{"formula": "amorphous AlHoO3 on GaN", "xc": "dielectric-dependent PBE0", "remark": "a learned potential made the glass; 4f levels left out", "computed insulator gap [eV]": 6.37}
{"formula": "Zn3InAlO6", "sg": "R3m", "case": "holes", "xc": "r²SCAN+SOC", "highest power factor over relaxation time (300 K) [×10¹⁰ W/(m K² s)]": 7.4, "highest power factor over relaxation time (600 K) [×10¹⁰ W/(m K² s)]": 14, "highest power factor over relaxation time (900 K) [×10¹⁰ W/(m K² s)]": 22}
{"formula": "ZnNi₈Ge₂", "sg": "Immm", "xc": "DFT-r2SCAN", "formation energy [eV per atom]": -0.16}
{"formula": "AgCaGe₂", "sg": "P2₁/m", "xc": "DFT-r2SCAN", "resistivity times mean free path along worst axis [×10⁻¹⁶ Ω m²]": 31.4}
{"formula": "Cs₄GeO₄", "sg": "P1̄", "xc": "DFT-r2SCAN", "field gradient Vzz (Ge) [×10²¹ V/m²]": -1.43, "field gradient's asymmetry (Ge)": 0.35, "quadrupole coupling size (Ge) [MHz]": 6.79, "highest NQR line (Ge) [MHz]": 1.12}
{"formula": "Ag2CdSiSe2S2", "sg": "Fmm2", "xc": "r²SCAN+SOC", "remark": "The undoped crystal's own electrons and holes change the coefficient by 10 μV/K or more up to 10¹⁸ per cm³ at 900 K, and the second set's often at heavier doping and lower temperature too. Those values hang on the gap, and on giving electrons and holes the same relaxation time. r2SCAN usually makes a gap too narrow. HSE06 gives these bands a gap of 1.54 eV", "undoped carriers of each sign (600 K) [per cm³]": 3.1e+15, "undoped carriers of each sign (900 K) [per cm³]": 1.3e+17}
{"formula": "Cr2Pd9Sn", "sg": "P4/mmm", "xc": "DFT-r2SCAN", "electrons per atom (filled shells, Cr 3d)": 4.8, "band centre from the Fermi level (filled shells, Cr 3d) [eV]": -1.80, "electrons per atom (filled shells, Pd 4d)": 9.3, "band centre from the Fermi level (filled shells, Pd 4d) [eV]": -2.79, "electrons per atom (filled shells, Sn 5s)": 1.4, "band centre from the Fermi level (filled shells, Sn 5s) [eV]": -7.80}
{"formula": "HfYSi", "sg": "P4/nmm", "xc": "DFT-r2SCAN", "nearest neighbours (Hf–Si) [Å]": 2.85, "nearest neighbours (Y–Si) [Å]": 3.04}
{"formula": "La₄GeSiSe₂", "sg": "Imma", "xc": "r²SCAN+rVV10", "band centre from the Fermi level (filled shells, Ge 4p) [eV]": -0.80, "electrons per atom (filled shells, Si 3p)": 3.1, "band centre from the Fermi level (filled shells, Si 3p) [eV]": -0.80, "electrons per atom (filled shells, Se 4p)": 4.6, "band centre from the Fermi level (filled shells, Se 4p) [eV]": -3.42}
{"formula": "Nd₂CaTe₄", "sg": "I4̄2d", "case": "(211) surface plane", "xc": "r²SCAN+rVV10", "remark": "perhaps lowered by a distortion", "surface energy [J/m²]": 0.63}
{"formula": "ZrO₂-La₂O₃ glass (molar ratio 73.4:26.6)", "xc": "r²SCAN+rVV10", "remark": "a learned potential made the glass", "Cahill-Pohl minimum thermal conductivity at 300 K [W/(m K)]": 0.87, "Cahill-Pohl minimum thermal conductivity at high temperature [W/(m K)]": 0.97, "longitudinal speed of sound [km/s]": 5.12, "transverse speed of sound [km/s]": 2.62}
{"formula": "K3Ca2TaO6", "sg": "C2/m", "xc": "DFT-r2SCAN", "electrons per atom (filled shells, K 3p)": 6.0, "band centre from the valence band top (filled shells, K 3p) [eV]": -12.24, "electrons per atom (filled shells, Ta 5d)": 2.4, "band centre from the valence band top (filled shells, Ta 5d) [eV]": -2.68, "electrons per atom (filled shells, O 2p)": 5.2, "band centre from the valence band top (filled shells, O 2p) [eV]": -1.27}